Computed values

compound, symmetry, case, theory, remark, result
cubic ScAl3(110) on tetragonal AlGaAs2(100) [zincblende (110)], -, -, r2SCAN+rVV10, -, shortest nearest-neighbour distance across the interface 2.61 Å; interface dipole -1.26 eV
K3SbTb2Te6, #12, -, r2SCAN+rVV10, 4f levels left out, hull distance 3 meV per atom; density 5.21 g/cm3; DFT+SOC formation energy -1.295 eV atom⁻¹
Rb2NaInAs2, Ibam, -, HSE06, -, calculated electronic band gap 1.35 eV
Sr2Ag6ZnIn, C2/m, -, r2SCAN, -, magnitude of the Zn quadrupole coupling constant 17.0 MHz; position of the highest-frequency peak in the zinc NQR spectrum 5.00 MHz; Vzz(In) 8.30 ×10²¹ V/m²; electric field gradient asymmetry η at the indium nucleus 0.42; magnitude of the In quadrupole coupling constant 155 MHz; position of the highest-frequency peak in the indium NQR spectrum 25.4 MHz
BiKS3Sn, #11, -, r2SCAN+rVV10, -, hull distance 43 meV per atom; atomization energy per atom 3.46 eV atom⁻¹; density 4.58 g/cm3; DFT+SOC formation energy -0.704 eV atom⁻¹
monolayer phosphorene on Ta(110), -, -, r2SCAN+rVV10 with HSE06 band edges, "the sheet didn't stay whole; this method failed a lab check: a barrier's change between two contacts, against spectra", electron injection barrier 0.348 eV; hole injection barrier 1.17 eV
alpha-quartz silicon dioxide, -, oxygen divacancy (V_O–V_O), PBE0, v_O–v_O(+2) may not be converged, transition level ε(2+/0) measured from the VBM 3.22 eV
Ni3Cu4Zn, C2/m, -, r2SCAN, -, volume per atom 11.2 Å^3/atom
ordered AuIn0.5Ga1.5, #2, -, r2SCAN, -, Vzz(In) -12.2 ×10²¹ V/m²; electric field gradient asymmetry η at the indium nucleus 0.37; magnitude of the In quadrupole coupling constant 227 MHz; position of the highest-frequency peak in the indium NQR spectrum 37.5 MHz
H2Sb2ZrO6, P-3m1, -, HSE06+D3, -, lowest zone-center optical phonon frequency (negative if imaginary) -91.58 cm^-1
MgV4S8, P-1, -, r2SCAN, -, mean Bader charge on magnesium atoms 1.70 e; mean Bader charge on vanadium atoms 1.55 e; mean Bader charge on sulfur atoms -0.99 e
TlBa2(OH)7, C2/c, holes, HSE06+SOC, "The holes are so heavy that they may hop rather than move in bands, which the calculation assumes", Seebeck coefficient S at T = 900 K and doping concentration 1e+18 cm⁻³ 785 uV/K; Seebeck coefficient S at T = 900 K and doping concentration 1e+19 cm⁻³ 586 uV/K; Seebeck coefficient S at T = 900 K and doping concentration 1e+20 cm⁻³ 388 uV/K; Seebeck coefficient S at T = 900 K and doping concentration 1e+21 cm⁻³ 186 uV/K